Simulation summary

[r²SCAN] MgSc2S4 in No. 227: net spin moment = 0.00 Bohr magnetons per atom
[r²SCAN] Ba5Pd2Bi in No. 140: μ_0M_s = 0.014 T, spin polarisation at the Fermi level = 5 %
[r²SCAN] BaTeO3 in No. 14: static dielectric constant κ = 9.4; vs measured: BaTeO3 (phase not stated): static permittivity = 10 (ceramic, microwave frequency)
[r2SCAN and HSE06] ordered Na0.5Li0.5YbF4 in No. 63: highest polar longitudinal optical phonon frequency = 598 cm-1